First-principles data

## melt-quenched amorphous silicon titanium niobium oxide (Si₀.₃₉Ti₀.₃₁Nb₀.₃O₂.₁₅)
r2SCAN+rVV10 results
remark: a learned potential made the glass
harmonic lattice specific heat CV at 100 K: 0.233 J g⁻¹ K⁻¹
harmonic lattice specific heat CV at 150 K: 0.359 J g⁻¹ K⁻¹
harmonic lattice specific heat CV at 200 K: 0.459 J g⁻¹ K⁻¹
harmonic lattice specific heat CV at 250 K: 0.539 J g⁻¹ K⁻¹
harmonic lattice specific heat CV at 300 K: 0.602 J g⁻¹ K⁻¹
harmonic lattice specific heat CV at 400 K: 0.691 J g⁻¹ K⁻¹

## melt-quenched amorphous SiC₀.₁₅₉N₀.₄₂₉ (2.537 g/cc)
r2SCAN+rVV10 results
remark: a learned potential made the glass
harmonic lattice specific heat CV at 500 K: 0.921 J g⁻¹ K⁻¹
harmonic lattice specific heat CV at 600 K: 0.968 J g⁻¹ K⁻¹

## melt-quenched amorphous Hf₁₄.₂Al₁₃.₈Zr₁₁.₄O₃₇.₅N₂₃
r2SCAN+rVV10 results
remark: a learned potential made the glass
harmonic lattice specific heat CV at 100 K: 0.139 J g⁻¹ K⁻¹
harmonic lattice specific heat CV at 150 K: 0.217 J g⁻¹ K⁻¹
harmonic lattice specific heat CV at 200 K: 0.281 J g⁻¹ K⁻¹
harmonic lattice specific heat CV at 250 K: 0.331 J g⁻¹ K⁻¹
harmonic lattice specific heat CV at 300 K: 0.369 J g⁻¹ K⁻¹
harmonic lattice specific heat CV at 400 K: 0.418 J g⁻¹ K⁻¹

## melt-quenched amorphous ITZO (Zn:Sn:In = 60:23:17)
r2SCAN+rVV10 results
remark: a learned potential made the glass
harmonic lattice specific heat CV at 500 K: 0.491 J g⁻¹ K⁻¹
harmonic lattice specific heat CV at 600 K: 0.505 J g⁻¹ K⁻¹